Computed values

crystal; space group; system; theory; remark; result
(100) Sr3In5 surface; Cmcm; Sr3In5 termination above Sr3In5; DFT-r2SCAN; -; surface energy σ 0.74 J m-2
NiBi2; C2/m; -; DFT-r2SCAN; -; atomic volume 24.1 Å^3/atom
V2CrCo3; Cmmm; -; DFT-r2SCAN; -; density of states at the Fermi energy 0.94 per eV per atom
(110) Mn2GeS4 surface; Pnma; 2 S termination above GeS2; DFT-r2SCAN; -; calculated E_gap at the surface 0.22 eV
(101) SrCoN surface; P4_2/mmc; -; DFT-r2SCAN; -; WF 2.84 eV
Sr6Sn2NSe; Fm-3m; -; r2SCAN+rVV10; metallic, and in good metals electrons carry most of the heat; "bulk-to-shear modulus ratio 1.63; longitudinal elastic wave velocity (vl) 4.08 km s⁻¹; S-wave velocity VS 2.37 km s⁻¹; average acoustic velocity 2.63 km s⁻¹; θD 245 K; lower limit of lattice thermal conductivity 0.48 W/mK"
Ag5S3; P2_1/c; -; r2SCAN+rVV10; -; magnetic moment per atom 0.00 Bohr magnetons per atom
TiTaPtAl3; Amm2; substitutional nickel impurity at the platinum site, 1 in every 6 substituted; DFT-r2SCAN; -; "lattice constant a 3.885 Å; b 3.870 Å; c lattice constant 12.36 Å; mean dopant-site bond length (CN = 12) 2.765 Å; per-atom volume change ΔV/V0 -0.681 %"
Rh4AuZnGa2; P4/mmm; -; DFT-r2SCAN; -; "Rh 4d PDOS per atom integrated over occupied states 8.5; occupied Rh 4d band center relative to the Fermi level -2.26 eV; Au 5d PDOS per atom integrated over occupied states 9.6; occupied Au 5d band center relative to the Fermi level -4.60 eV; Zn 3d PDOS per atom integrated over occupied states 10; occupied Zn 3d band center relative to the Fermi level -7.06 eV"
VMo3Cr4; Pmmm; -; DFT-r2SCAN; -; "Curie temperature 899 K; mean-field ordering temperature 1300 K"
MgCd4Te5; R3m; tellurium on the cadmium site, Wyckoff site 3a, (x, y, z) = (0, 0, 0.4), atomic chemical potentials minimizing the defect formation energy; r2SCAN+rVV10 with HSE06 band edges; further charges may be stable; "defect formation energy at the valence band maximum (q = +2) 1.02 eV; defect formation energy at the valence band maximum (q = +1) 1.15 eV; defect formation energy at the valence band maximum (q = 0) 1.59 eV; defect formation energy at the valence band maximum (q = -1) 2.89 eV; defect formation energy at the valence band maximum (q = -2) 4.07 eV"
TlNpPuO6; C2/m; -; r2SCAN+U; -; "magnitude of ms(Np) with SOC 0.90 μB; magnitude of ms(Pu) with SOC 2.52 μB; net spin magnetisation including spin-orbit coupling 2.85 μB per formula unit"